DFT results

Calculations on HfTi2Te3 [P-62c] with HSE06 hybrid DFT yield a unit cell volume of 259.9 Å³ and a number of formula units Z of 2.

With r2SCAN meta-GGA, we obtain for Hf3NbAl2C2 [P3m1] a unit cell volume of 127.7 Å³ and a number of atoms in the cell of 8.